We ran MACE-MPA-0 (machine-learned potential) on cubic Nb2CrFe intermetallic (space group #225) and found that its unit cell volume is 233.8 Å³, its number of atoms in the cell is 16 and its volume per atom is 14.61 Å³.
We ran r2SCAN+D3 on orthorhombic silver palladium oxide Ag2PdO2 (space group #71) and found that its unit cell volume is 133.5 Å³ and its number of atoms in the cell is 10.
When calcite calcium carbonate (space group #167) is calculated with r²SCAN, the unit cell volume (hexagonal axes, 30 atoms) is 367.8 Å³.
When Cu2GaBiSe4 (space group I-4) is calculated with PET-OMat-S (machine-learned potential), the unit cell volume is 407.1 Å³ and the number of formula units Z is 2.